Calculated properties

NbPtSSe₃ (P3m1, No. 156); rVV10; lowest optical phonon at the zone centre (negative if imaginary): 27.01 cm⁻¹
HfZrO4 (P-1); r2SCAN meta-GGA; mean linear thermal expansion (1000 K): 7.6 ppm/K; mean linear thermal expansion (1300 K): 7.7 ppm/K
Cu₂OF₂ (Fddd, No. 70); r2SCAN shifted to the HSE06 gap; refractive index at long wavelengths: 1.69; electronic permittivity: 2.87; refractive index at 589 nm: 1.74; birefringence at long wavelengths: 0.164; birefringence at 589 nm: 0.186; Abbe number: 20
RhVSe₄ (P1̄, No. 2); r2SCAN+rVV10; volume: 20.2 Å³ per atom
LaPuCd2Sb2O2 (P4mm); r2SCAN meta-GGA; electron mass (in the ab plane): 4.2 m_e; electron mass (along c): 20 m_e
La₄PdAgAu₂ (R3̄m, No. 166); r2SCAN meta-GGA; interband ε2 (3 eV): 7.7; interband ε2 (5 eV): 8.3
Ce₅Cu₁₉P₁₂ (P31m, No. 157); r2SCAN meta-GGA; mean Bader basin volume (Ce): 19.1 Å³; mean Bader basin volume (Cu): 12.1 Å³; mean Bader basin volume (P): 18.2 Å³
Pbam PbZrO3(001) on P63/mmc YCuO2(11-20); r2SCAN+rVV10; work of separation: 1.85 J/m²; shortest distance across: 2.24 Å; interface dipole: 0.08 eV
In₅Ga₆ (C2/m, No. 12); r2SCAN meta-GGA; colour CIELAB (L*): 94; colour CIELAB (a*): 0.00; colour CIELAB (b*): -1; colour CIELAB (C*): 1
Na2Li2TiSe4 (I-42m); r2SCAN+rVV10; field gradient Vzz (Na): 0.46 ×10²¹ V/m²; field gradient's asymmetry (Na): 0.27; quadrupole coupling size (Na): 1.15 MHz; highest NQR line (Na): 0.579 MHz; field gradient Vzz (Li): -0.056 ×10²¹ V/m²; field gradient's asymmetry (Li): 0.38
ZrTi₂Pd (P4/mmm, No. 123); r2SCAN meta-GGA; electrons per atom (filled shells, Zr 4d): 3.3; band centre from the Fermi level (filled shells, Zr 4d): -1.44 eV; electrons per atom (filled shells, Ti 3d): 2.8; band centre from the Fermi level (filled shells, Ti 3d): -1.47 eV; electrons per atom (filled shells, Pd 4d): 9.2; band centre from the Fermi level (filled shells, Pd 4d): -4.06 eV
ZnSc₂F₈ (C2/m, No. 12); r2SCAN meta-GGA; strongest infrared line: 368 cm-1; strongest infrared line's intensity: 904 km/mol; total infrared intensity: 4142 km/mol; highest polar longitudinal frequency: 705 cm-1
Ni₂MnS₃ (R3m, No. 160); r2SCAN meta-GGA; shear modulus: 52 GPa; Young's modulus: 133 GPa
La₂NiRu (Amm2, No. 38); r2SCAN meta-GGA; width of hyperbolic range: 0.00 eV; mean interband ε2 from 800 to 2500 nm: 51
Ag₂MnGeS₄ (Pna2₁, No. 33); r2SCAN shifted to the HSE06 gap; refractive index at long wavelengths: 2.44; electronic permittivity: 5.93; refractive index at 589 nm: 2.63; birefringence at long wavelengths: 0.038; birefringence at 589 nm: 0.039; onset of direct absorption at 1 per μm: 2.46 eV
LaAgSn (P6₃/mmc, No. 194); HSE06 hybrid DFT; computed band gap: 0.00 eV